Q: What does r2SCAN give for Cu2MnSe4Si (space group Fmm2)?
A: The magnetic moment is 0.00 μB per formula unit.

Task: estimate the r2SCAN result for AlF6In (space group R-3).
Answer: net moment 0.00 μB per formula unit

Task: estimate the PBEsol+SOC result for Cl5CsNiRb (space group Imm2) (remark: another spin order may be lower).
Answer: magnetic moment per formula unit 1.00 μB

Task: estimate the r2SCAN+U result for Cl2FFe (space group C2).
Answer: net magnetic moment 0.00 μB/formula unit

Q: What does r2SCAN give for MnPd3 (space group P6_3/mmc)?
A: The total magnetic moment is 5.0 μB/formula unit.

Task: estimate the r2SCAN result for Ba6CdNb2O18Sn3 (space group P-3m1).
Answer: magnetic moment 0.00 μB/formula unit

Task: estimate the r2SCAN result for Fe3GeMn2 (space group P4_332) (remark: the magnetic order is undecided).
Answer: magnetic moment per formula unit 15.10 μB

Q: What does PBE0 give for BaFe2Se3 (space group Pnma) (remark: in its own antiferromagnetic order)?
A: The magnetic moment is 0.00 μB per formula unit.

Q: What does rVV10 give for I3V (space group C2/m) (remark: another spin order may be lower)?
A: The magnetic moment is 2.0 μB per formula unit.

Task: estimate the PBEsol result for MoO5P (space group P4/n).
Answer: total spin moment per formula unit 1.00 μB

Q: What does HSE06 give for Co5W (space group P-62m) (remark: doubtful: the cells may be in different spin or electronic states, so their differences needn't come from the stated change)?
A: The total magnetic moment is 8.20 μB per formula unit.

Task: estimate the r2SCAN result for KLiNi2O4 (space group C2/m) (remark: the magnetic order is undecided).
Answer: total magnetic moment 2.0 μB/formula unit